(11-20) PdPt2Ge4 surface (R-3m), 6.0 Å film by AM05 -> work function φ 4.5 eV